{"compound": "GeTe3", "space_group": "P4/mmm, No. 123", "method": "PBEsol", "energy of formation [eV per atom]": 0.02}
{"compound": "BaYNiO4", "space_group": "P-1, No. 2", "method": "r2SCAN+U", "energy of formation [eV per atom]": -2.63}
{"compound": "CsLiTe", "space_group": "P-6m2, No. 187", "method": "PBEsol", "energy of formation [eV per atom]": -1.02}
{"compound": "Rb3TlIn2O6", "space_group": "C2/m, No. 12", "method": "r2SCAN", "energy of formation [eV per atom]": -1.53}
{"compound": "MgGeTeO6", "space_group": "P4_2nm, No. 102", "method": "HSEsol", "energy of formation [eV per atom]": -1.75}
{"compound": "Ba2Au4Sn3Sb", "space_group": "P-4m2", "method": "r2SCAN", "energy of formation [eV per atom]": -0.64}
{"compound": "BaCu3As2", "space_group": "C2/m", "method": "r2SCAN", "energy of formation [eV per atom]": -0.51}
{"compound": "InSiS", "space_group": "P-3m1", "method": "r2SCAN+rVV10", "energy of formation [eV per atom]": -0.44}
{"compound": "YGeNO2", "space_group": "Imma, No. 74", "method": "r2SCAN", "energy of formation [eV per atom]": -1.99}
{"compound": "GeAs", "space_group": "P4/m", "system": "no spin", "method": "r2SCAN", "energy of formation [eV per atom]": -0.04}
{"compound": "Cr2FeAl", "space_group": "Immm, No. 71", "method": "r2SCAN", "energy of formation [eV per atom]": 0.00}
{"compound": "Y6ZnIn2", "space_group": "P-62m", "method": "r2SCAN", "energy of formation [eV per atom]": -0.43}